{"formula": "AlScZr2", "sg": "P4mm", "xc": "r2SCAN", "unit cell volume [Å³]": 86.26, "number of formula units Z": 1}
{"formula": "KRbMn2F6", "sg": "#225", "xc": "PBE", "remark": "not the ground state", "unit cell volume (40 atoms) [Å³]": 625.1}
{"formula": "VAs", "sg": "#194", "xc": "r2SCAN", "unit cell volume (Z = 2) [Å³]": 65.44}
{"formula": "GdCo2SiC", "sg": "Cmcm", "xc": "PBE+U", "unit cell volume [Å³]": 266.6, "number of formula units Z": 4, "volume per atom [Å³]": 13.33}